CeNdS3 (Pnma) by DFT (r2SCAN) (remark: 4f levels left out) → energy above the convex hull 0.0 meV atom⁻¹, mass density 5.23 g/cm3, total magnetization excluding the 4f moments of neodymium 1 μB per formula unit
hexagonal tungsten carbide (P-6m2), Ga at infinite dilution by DFT (r2SCAN) (remark: it replaces W; with a chemical potential of -0.35 eV for the replaced atom) → solution energy relative to the elemental solute 4.43 eV
orthorhombic Pd2Ge (Pnma) by DFT (r2SCAN) → Im ε_inter at ħω = 3 eV 12, Im ε_inter at ħω = 5 eV 7.2
rhombohedral Mg4GeSi (R-3m) by DFT (r2SCAN) → one-dimensional r.m.s. amplitude of vibration of magnesium atoms at 298 K 0.098 Å, one-dimensional r.m.s. amplitude of vibration of germanium atoms at 298 K 0.082 Å, one-dimensional r.m.s. amplitude of vibration of silicon atoms at 298 K 0.083 Å